- Cu<sub>2</sub>O(PO<sub>4</sub>) (Pnnm): HSE06 hybrid DFT largest absolute integrated magnetization in any Cu atomic sphere 0.73 μ_B, largest absolute integrated magnetization in any O atomic sphere 0.12 μ_B